Calculated properties

Formula & Symmetry & Case & Functional & Remark & Result \\
\hline
Ni2PtS6 & C2/m & - & r²SCAN+rVV10 & - & mean phonon frequency (Ni) 259 cm-1; mean phonon frequency (Pt) 153 cm-1; mean phonon frequency (S) 278 cm-1 \\
PbTeO3 & C2/c & - & r²SCAN & - & bulk modulus 22 GPa \\
Pt1 Te6 V2 & C2/m & - & r²SCAN+rVV10 & - & electrons per atom (filled shells, Pt 5d) 9.0; band centre from the Fermi level (filled shells, Pt 5d) -3.29 eV; electrons per atom (filled shells, V 3d) 4.0; band centre from the Fermi level (filled shells, V 3d) -1.80 eV; electrons per atom (filled shells, Te 5s) 1.9; band centre from the Fermi level (filled shells, Te 5s) -11.54 eV \\
Au1 C1 Ca2 Ir1 & P4/mmm & - & r²SCAN & - & field gradient Vzz (Ca) -5.29 ×10²¹ V/m²; field gradient's asymmetry (Ca) 0.38; quadrupole coupling size (Ca) 5.22 MHz; highest NQR line (Ca) 1.10 MHz; field gradient Vzz (C) -5.53 ×10²¹ V/m²; field gradient's asymmetry (C) 0.00 \\
Bi4 O9 Zn1 & P2/c & - & r²SCAN & - & hole mass (along b) 2.8 m_e; hole mass (at 12° from [101]) 4.6 m_e; hole mass (at 10° from [10−1]) 17 m_e \\
Al8Fe4Ho(101) surface & #139 & Al-terminated, with Fe2Al2 beneath and, on the other side, Al-terminated, with HoFe2Al2 beneath & r²SCAN & - & mean surface energy 1.85 J/m²; mean tensile surface stress averaged over directions 0.5 N/m \\
La2 O9 Zr3 & P$\bar{1}$ & - & r²SCAN & without LO-TO splitting & highest zone-center phonon 742 cm⁻¹ \\
Ni2 O14 P4 Si1 & C2/c & - & r²SCAN+U & - & energy above hull 1 meV/atom; density 3.32 g/cm³ \\
Ge1 In2 Mg1 N4 & I$\bar{4}$2m & - & HSE06 & - & least vertical distance from the electrons' band to the next, near its edge, in HSE06, up to 5 eV 2.60 eV \\
ScTiPd4 & Cmcm & - & r²SCAN & - & permittivity at 633 nm (ε1) 6.3; permittivity at 633 nm (ε2) 24 \\
Au2 Pt1 Sn4 & C2/m & - & r²SCAN & - & elastic constant (C46) 19.8 GPa \\
Ag2 Cl6 In1 Na1 & R3 & - & HSE06 & - & calculated band gap 3.47 eV \\